First-principles data

Li2GeSiO5 (Cm, #8) by a learned potential, harmonic, on a structure that the potential relaxed and DFT didn't => MLIP ratio of the top to the bottom of the first phonon gap (1 if gapless) 1.04, ZPE (MLIP) 87.5 meV atom⁻¹, harmonic lattice entropy at 298 K from ML force field phonons 146.7 J/(mol K)
BiBaTeS2 (Pm, #6) by a learned potential, harmonic, on a structure that the potential relaxed and DFT didn't => MLIP ratio of the top to the bottom of the first phonon gap (1 if gapless) 1.11, ZPE (MLIP) 24.9 meV atom⁻¹, harmonic lattice entropy at 298 K from ML force field phonons 211.5 J/(mol K)
K2TlCl3 (C2/m) by a learned potential, harmonic, on a structure that the potential relaxed and DFT didn't => MLIP ratio of the top to the bottom of the first phonon gap (1 if gapless) 1, ZPE (MLIP) 19.5 meV atom⁻¹, harmonic lattice entropy at 298 K from ML force field phonons 271.2 J/(mol K)
Ga3PdGd6 (Immm, #71) by a learned potential, harmonic, on a structure that the potential relaxed and DFT didn't => MLIP ratio of the top to the bottom of the first phonon gap (1 if gapless) 1.1, ZPE (MLIP) 18.1 meV atom⁻¹, harmonic lattice entropy at 298 K from ML force field phonons 461 J/(mol K)
Tl5K6Rb4Cl15 (C2/m, #12) by a learned potential, harmonic, on a structure that the potential relaxed and DFT didn't => MLIP ratio of the top to the bottom of the first phonon gap (1 if gapless) 1, ZPE (MLIP) 18.4 meV atom⁻¹, harmonic lattice entropy at 298 K from ML force field phonons 1407 J/(mol K)
ZrHf3H4 (Cmmm, #65), element: H by a learned potential, harmonic, on a structure that the potential relaxed and DFT didn't => MLIP ratio of the top to the bottom of the first phonon gap (1 if gapless) 5.26, ZPE (MLIP) 132.4 meV atom⁻¹, harmonic lattice entropy at 298 K from ML force field phonons 164.0 J/(mol K), H phonon band center (MLIP) 1301 cm⁻¹, MLIP-predicted per-axis RMS thermal displacement of H atoms at 298 K 0.128 Å
Li2GeWO6 (R3, #146) by a learned potential, harmonic, on a structure that the potential relaxed and DFT didn't => MLIP ratio of the top to the bottom of the first phonon gap (1 if gapless) 1.06, ZPE (MLIP) 76.5 meV atom⁻¹, harmonic lattice entropy at 298 K from ML force field phonons 156 J/(mol K)
Au6La2Si3 (P-62m, #189), element: La by PET-MAD, harmonic (on a structure that the potential relaxed and DFT didn't) => MLIP ratio of the top to the bottom of the first phonon gap (1 if gapless) 1.52, ZPE (MLIP) 25.2 meV atom⁻¹, harmonic lattice entropy at 298 K from ML force field phonons 461 J/(mol K), lattice specific heat Cv at 298 K (harmonic phonons, ML potential) 261 J/(mol K), La phonon band center (MLIP) 100 cm⁻¹, MLIP-predicted per-axis RMS thermal displacement of La atoms at 298 K 0.090 Å
SrAgAs (P63/mmc), element: Sr by PET-MAD, harmonic (on a structure that the potential relaxed and DFT didn't) => MLIP ratio of the top to the bottom of the first phonon gap (1 if gapless) 1.07, ZPE (MLIP) 20.6 meV atom⁻¹, harmonic lattice entropy at 298 K from ML force field phonons 129.3 J/(mol K), lattice specific heat Cv at 298 K (harmonic phonons, ML potential) 72.9 J/(mol K), Sr phonon band center (MLIP) 103 cm⁻¹, MLIP-predicted per-axis RMS thermal displacement of Sr atoms at 298 K 0.105 Å
CoBa3O3I2 (P-6m2, #187) by PET-OMat, harmonic, on a structure that the potential relaxed and DFT didn't => MLIP ratio of the top to the bottom of the first phonon gap (1 if gapless) 1.06, ZPE (MLIP) 31.3 meV atom⁻¹, harmonic lattice entropy at 298 K from ML force field phonons 346.5 J/(mol K)
Ir2ZrGdH4 (Amm2, #38), element: H by a learned potential, harmonic, on a structure that the potential relaxed and DFT didn't => MLIP ratio of the top to the bottom of the first phonon gap (1 if gapless) 3.46, ZPE (MLIP) 124.1 meV atom⁻¹, harmonic lattice entropy at 298 K from ML force field phonons 166.4 J/(mol K), H phonon band center (MLIP) 1210 cm⁻¹, MLIP-predicted per-axis RMS thermal displacement of H atoms at 298 K 0.138 Å
Ti2NaCO2 (P-3m1, #164) by PET-MAD, harmonic (on a structure that the potential relaxed and DFT didn't) => MLIP ratio of the top to the bottom of the first phonon gap (1 if gapless) 1, ZPE (MLIP) 68.2 meV atom⁻¹, harmonic lattice entropy at 298 K from ML force field phonons 96.6 J/(mol K), lattice specific heat Cv at 298 K (harmonic phonons, ML potential) 114.6 J/(mol K)
LuNi4P2 (P42/mnm) by PET-MAD, harmonic (on a structure that the potential relaxed and DFT didn't) => MLIP ratio of the top to the bottom of the first phonon gap (1 if gapless) 1.18, ZPE (MLIP) 36.8 meV atom⁻¹, harmonic lattice entropy at 298 K from ML force field phonons 208.6 J/(mol K), lattice specific heat Cv at 298 K (harmonic phonons, ML potential) 160.3 J/(mol K)
Nb3La2Ge4 (Pnma, #62), element: Ge by a learned potential, harmonic, on a structure that the potential relaxed and DFT didn't => MLIP ratio of the top to the bottom of the first phonon gap (1 if gapless) 1.06, ZPE (MLIP) 31.0 meV atom⁻¹, harmonic lattice entropy at 298 K from ML force field phonons 291.6 J/(mol K), Ge phonon band center (MLIP) 179 cm⁻¹, MLIP-predicted per-axis RMS thermal displacement of Ge atoms at 298 K 0.070 Å
BiLaBaSeS3 (Pnma, #62) by a learned potential, harmonic, on a structure that the potential relaxed and DFT didn't => MLIP ratio of the top to the bottom of the first phonon gap (1 if gapless) 1.13, ZPE (MLIP) 27.6 meV atom⁻¹, harmonic lattice entropy at 298 K from ML force field phonons 263.2 J/(mol K)
Mg4KB3O9 (P2/c, #13) by a learned potential, harmonic, on a structure that the potential relaxed and DFT didn't => MLIP ratio of the top to the bottom of the first phonon gap (1 if gapless) 1.04, ZPE (MLIP) 96.5 meV atom⁻¹, harmonic lattice entropy at 298 K from ML force field phonons 282 J/(mol K)
AgBiTe2 (R-3m), element: Ag by PET-OMAD, harmonic (on a structure that the potential relaxed and DFT didn't) => MLIP ratio of the top to the bottom of the first phonon gap (1 if gapless) 1, ZPE (MLIP) 14.0 meV atom⁻¹, harmonic lattice entropy at 298 K from ML force field phonons 210.4 J/(mol K), lattice specific heat Cv at 298 K (harmonic phonons, ML potential) 98.4 J/(mol K), Ag phonon band center (MLIP) 69 cm⁻¹, MLIP-predicted per-axis RMS thermal displacement of Ag atoms at 298 K 0.156 Å
PdLaCaH5 (I4mm, #107), element: H by a learned potential, harmonic, on a structure that the potential relaxed and DFT didn't => MLIP ratio of the top to the bottom of the first phonon gap (1 if gapless) 1.04, ZPE (MLIP) 110.0 meV atom⁻¹, harmonic lattice entropy at 298 K from ML force field phonons 131.2 J/(mol K), H phonon band center (MLIP) 867 cm⁻¹, MLIP-predicted per-axis RMS thermal displacement of H atoms at 298 K 0.157 Å
KBSe3 (Cc, #9) by PET-MAD, harmonic (on a structure that the potential relaxed and DFT didn't) => MLIP ratio of the top to the bottom of the first phonon gap (1 if gapless) 1.14, ZPE (MLIP) 40.2 meV atom⁻¹, harmonic lattice entropy at 298 K from ML force field phonons 178.0 J/(mol K), lattice specific heat Cv at 298 K (harmonic phonons, ML potential) 109.5 J/(mol K)
GdLiO2 (Cmc21, #36) by a learned potential, harmonic, on a structure that the potential relaxed and DFT didn't => MLIP ratio of the top to the bottom of the first phonon gap (1 if gapless) 1, ZPE (MLIP) 65.9 meV atom⁻¹, harmonic lattice entropy at 298 K from ML force field phonons 77.2 J/(mol K)
KSr3SbO6 (R-3c), element: Sb by a learned potential, harmonic, on a structure that the potential relaxed and DFT didn't => MLIP ratio of the top to the bottom of the first phonon gap (1 if gapless) 1.09, ZPE (MLIP) 54.6 meV atom⁻¹, harmonic lattice entropy at 298 K from ML force field phonons 256 J/(mol K), Sb phonon band center (MLIP) 243 cm⁻¹, MLIP-predicted per-axis RMS thermal displacement of Sb atoms at 298 K 0.059 Å
BaHg2Tl2 (I4/mmm), element: Ba by PET-MAD, harmonic (on a structure that the potential relaxed and DFT didn't) => MLIP ratio of the top to the bottom of the first phonon gap (1 if gapless) 1.18, ZPE (MLIP) 10.2 meV atom⁻¹, harmonic lattice entropy at 298 K from ML force field phonons 309.5 J/(mol K), lattice specific heat Cv at 298 K (harmonic phonons, ML potential) 124.0 J/(mol K), Ba phonon band center (MLIP) 55 cm⁻¹, MLIP-predicted per-axis RMS thermal displacement of Ba atoms at 298 K 0.165 Å
NiTaH2 (Cmcm, #63), element: H by a learned potential, harmonic, on a structure that the potential relaxed and DFT didn't => MLIP ratio of the top to the bottom of the first phonon gap (1 if gapless) 1.05, ZPE (MLIP) 136.4 meV atom⁻¹, harmonic lattice entropy at 298 K from ML force field phonons 73.2 J/(mol K), H phonon band center (MLIP) 1312 cm⁻¹, MLIP-predicted per-axis RMS thermal displacement of H atoms at 298 K 0.125 Å
SnOH2Cl2 (P212121, #19) by a learned potential, harmonic, on a structure that the potential relaxed and DFT didn't => MLIP ratio of the top to the bottom of the first phonon gap (1 if gapless) 1.06, ZPE (MLIP) 125.9 meV atom⁻¹, harmonic lattice entropy at 298 K from ML force field phonons 167.4 J/(mol K)
SnCd3As2Te2 (Pmc21, #26) by a learned potential, harmonic, on a structure that the potential relaxed and DFT didn't => MLIP ratio of the top to the bottom of the first phonon gap (1 if gapless) 1, ZPE (MLIP) 22.8 meV atom⁻¹, harmonic lattice entropy at 298 K from ML force field phonons 348.8 J/(mol K)
Cu2PrCa (Fm-3m, #225) by a learned potential, harmonic, on a structure that the potential relaxed and DFT didn't => MLIP ratio of the top to the bottom of the first phonon gap (1 if gapless) 1.28, ZPE (MLIP) 20.7 meV atom⁻¹, harmonic lattice entropy at 298 K from ML force field phonons 172.4 J/(mol K)
V2Ni3O8 (R-3m, #166), element: Ni by PET-OMat, harmonic (on a structure that the potential relaxed and DFT didn't) => MLIP ratio of the top to the bottom of the first phonon gap (1 if gapless) 1.35, ZPE (MLIP) 70.6 meV atom⁻¹, harmonic lattice entropy at 298 K from ML force field phonons 233 J/(mol K), lattice specific heat Cv at 298 K (harmonic phonons, ML potential) 243 J/(mol K), Ni phonon band center (MLIP) 206 cm⁻¹, MLIP-predicted per-axis RMS thermal displacement of Ni atoms at 298 K 0.072 Å
SnTlSr (P63mc, #186) by a learned potential, harmonic, on a structure that the potential relaxed and DFT didn't => MLIP ratio of the top to the bottom of the first phonon gap (1 if gapless) 1.16, ZPE (MLIP) 16.3 meV atom⁻¹, harmonic lattice entropy at 298 K from ML force field phonons 150.6 J/(mol K)
Li2WO4·H2O (P21, #4) by a learned potential, harmonic, on a structure that the potential relaxed and DFT didn't => MLIP ratio of the top to the bottom of the first phonon gap (1 if gapless) 1.02, ZPE (MLIP) 123.1 meV atom⁻¹, harmonic lattice entropy at 298 K from ML force field phonons 181 J/(mol K)
CuNa3C4 (R3m, #160) by a learned potential, harmonic, on a structure that the potential relaxed and DFT didn't => MLIP ratio of the top to the bottom of the first phonon gap (1 if gapless) 1.04, ZPE (MLIP) 67.0 meV atom⁻¹, harmonic lattice entropy at 298 K from ML force field phonons 227.2 J/(mol K)
LaPt2Au3 (Imm2), element: La by PET-MAD, harmonic (on a structure that the potential relaxed and DFT didn't) => MLIP ratio of the top to the bottom of the first phonon gap (1 if gapless) 1, ZPE (MLIP) 16.9 meV atom⁻¹, harmonic lattice entropy at 298 K from ML force field phonons 294.6 J/(mol K), lattice specific heat Cv at 298 K (harmonic phonons, ML potential) 147.0 J/(mol K), La phonon band center (MLIP) 104 cm⁻¹, MLIP-predicted per-axis RMS thermal displacement of La atoms at 298 K 0.090 Å
Pb7Li4 (Immm, #71) by a learned potential, harmonic, on a structure that the potential relaxed and DFT didn't => MLIP ratio of the top to the bottom of the first phonon gap (1 if gapless) 2.15, ZPE (MLIP) 22.1 meV atom⁻¹, harmonic lattice entropy at 298 K from ML force field phonons 524 J/(mol K)